PET-OMat-S (machine-learned potential) predicts that Ti4NiPd (Cmmm) (remark: without LO-TO splitting) has a top optical phonon of 307 cm-1.